{"compound": "Sr6NiZn3", "space_group": "Immm, no. 71", "method": "r2SCAN meta-GGA", "total moment μ_tot [μB per formula unit]": 0.17}
{"compound": "TaBr2Cl3", "space_group": "Pmmn", "method": "rev-vdW-DF2", "total spin moment [μB/formula unit]": 0.00}
{"compound": "Y2SeS2", "space_group": "Immm, no. 71", "method": "r2SCAN meta-GGA", "magnetic moment [μB/formula unit]": 0.00}
{"compound": "RhPt2Zn", "space_group": "I4/mmm", "method": "GGA-PBEsol", "total magnetic moment [μB per formula unit]": 0.24}
{"compound": "Sc7Ge2Te2", "space_group": "C2/m, no. 12", "method": "r2SCAN meta-GGA", "remark": "the magnetic order is undecided", "net magnetic moment [μB/formula unit]": 1.45}
{"compound": "iridium oxide", "space_group": "P42/mnm, no. 136", "method": "r2SCAN meta-GGA", "magnetic moment per formula unit [μB]": 0.00}
{"compound": "Li2CuScN2", "space_group": "R-3m, no. 166", "method": "GGA-PBEsol", "net moment per formula unit [μB]": 0.00}
{"compound": "Fe7Pt2Pd5", "space_group": "P4/mmm, no. 123", "method": "TASK", "remark": "another spin order may be lower", "total magnetic moment [μB per formula unit]": 25.17}